{"formula": "C4CaN4Se4Zn", "sg": "P1, triclinic", "case": "wavelength: 1064", "xc": "crystal optics for second-harmonic generation (r2SCAN's bands, shifted to HSE06's gap)", "Poynting-vector walk-off ρ (optimal PM direction, λ = 1064 nm) [deg]": 7.5, "optical birefringence at 1064 nm": 0.271, "shortest phase-matched second-harmonic wavelength [nm]": 311}
{"formula": "B8Ca6La6O27", "sg": "P-62m, hexagonal", "case": "wavelength: 1064", "xc": "crystal optics for second-harmonic generation (r2SCAN's bands, shifted to HSE06's gap)", "Poynting-vector walk-off ρ (optimal PM direction, λ = 1064 nm) [deg]": 2.0, "optical birefringence at 1064 nm": 0.062, "shortest phase-matched second-harmonic wavelength [nm]": 308}